Simulation summary

r2SCAN+rVV10 predicts that hexagonal As1 Ba1 K1 (P63/mmc) has a unit cell volume of 196.5 Å³ and a number of formula units Z of 2.

DFT-PBEsol gives tetragonal Se5 Ta1 V1 (I4mm) a unit cell volume (Z = 2) of 507.4 Å³.

PET-MAD-S 1.6 (machine-learned potential) gives rhombohedral Au2 In1 Mg4 (R-3m) a conventional cell volume (hexagonal axes) of 423.6 Å³ and a number of formula units Z of 3.

r2SCAN+rVV10 predicts that trigonal Au1 Rb2 (P-3m1) has a volume of the conventional unit cell of 167.7 Å³ and a number of formula units Z of 1.

rVV10 predicts that cubic Bi4 O12 Si3 (I-43d) has a unit cell volume (76 atoms) of 1123 Å³.

DFT-PBEsol predicts that PtNi3Al4 (Cmmm) has a cell volume V of 198.1 Å³ and a number of formula units Z of 2.

vdW-DF2 predicts that BIBO (BiB3O6) has a unit cell volume of 245.0 Å³ and a number of atoms in the cell of 20.

DFT-PBEsol predicts that rhombohedral Ca1 O4 Pu1 (R-3m) has a volume of the unit cell (hexagonal axes, Z = 3) of 220.6 Å³.

DFT-r2SCAN predicts that tetragonal Ag3 In4 Sn1 Sr2 (P-4m2) has a unit cell volume (Z = 1) of 260.4 Å³ and a volume per atom of 26.04 Å³.

r2SCAN+U gives tetragonal Fe1 O1 (P42/mmc) a volume of the unit cell of 147.5 Å³, a number of atoms in the cell of 12 and a volume per atom of 12.29 Å³.

DFT-HSE06 gives hexagonal Co3 In1 Sc2 (P63/mmc) a volume of the unit cell of 203.3 Å³, a number of atoms in the cell of 12 and a volume per atom of 16.94 Å³.

r2SCAN+U gives cubic Al1 F6 Pu1 (Fm-3m) a unit cell volume (Z = 4) of 552.0 Å³.

DFT-r2SCAN predicts that hexagonal In3 Ti13 (P-6m2) has a conventional cell volume (Z = 1) of 287.8 Å³.

RPBE predicts that orthorhombic ordered GaP0.75Sb0.25 (Amm2) has a unit cell volume (16 atoms) of 386.5 Å³.

DFT-r2SCAN gives CaCu2Ga2 (P4/nmm) a conventional cell volume (Z = 2) of 174.1 Å³.

DFT-r2SCAN gives SrZr2Ga2O (Pmmn) a unit cell volume (12 atoms) of 225.7 Å³ and a volume per atom of 18.81 Å³.